1. CaIn₂Bi [P4/mmm, tetragonal]: r2SCAN+rVV10 energy above hull (E_hull) 38 meV/atom, cohesive energy per atom 2.97 eV atom⁻¹, density of states at the Fermi energy 0.38 per eV per atom, band value of the electronic specific heat coefficient 3.60 mJ/(mol K²), crystallographic density D_x 7.24 g/cm³, formation energy E_f calculated with spin–orbit coupling (SOC) -0.457 eV atom⁻¹
2. La₁₅Mg₄Al [P4/mmm, tetragonal]: r2SCAN energy above hull (E_hull) 87 meV/atom, cohesive energy per atom 3.49 eV atom⁻¹, density of states at the Fermi energy 1.16 per eV per atom, band value of the electronic specific heat coefficient 54.4 mJ/(mol K²), crystallographic density D_x 5.49 g/cm³
3. Mg₅InSn₃ [P6₃/mcm, hexagonal]: r2SCAN energy above hull (E_hull) 132 meV/atom, cohesive energy per atom 2.39 eV atom⁻¹, density of states at the Fermi energy 0.36 per eV per atom, band value of the electronic specific heat coefficient 7.65 mJ/(mol K²), crystallographic density D_x 4.70 g/cm³, formation energy E_f calculated with spin–orbit coupling (SOC) -0.086 eV atom⁻¹
4. Nb₁₂Sn₃Bi [Pmmm, orthorhombic]: r2SCAN energy above hull (E_hull) 0.0 meV/atom, cohesive energy per atom 5.76 eV atom⁻¹, density of states at the Fermi energy 1.31 per eV per atom, band value of the electronic specific heat coefficient 49.3 mJ/(mol K²), crystallographic density D_x 9.28 g/cm³, formation energy E_f calculated with spin–orbit coupling (SOC) -0.174 eV atom⁻¹